Simulation summary

| Compound | Symmetry | Method | Result |
|---|---|---|---|
| Sc2TaS5 | P-1 | r2SCAN+rVV10 | conventional cell volume 328.0 Å³; number of formula units Z 2 |
| ilmenite TiFeO3 | R-3 | MACE-MPA-0 (machine-learned potential) | conventional cell volume (hexagonal axes) 331.8 Å³; number of atoms in the cell 30; volume per atom 11.06 Å³ |